Within PET-OMat-S (machine-learned potential), ZnS in P42/mnm is found to have a volume of the unit cell (8 atoms) of 170.0 Å³ and a volume per atom of 21.25 Å³.
Within DFT (PBE), Li2TaNbS6 in R3 is found to have a volume of the unit cell (hexagonal axes, 30 atoms) of 584.5 Å³.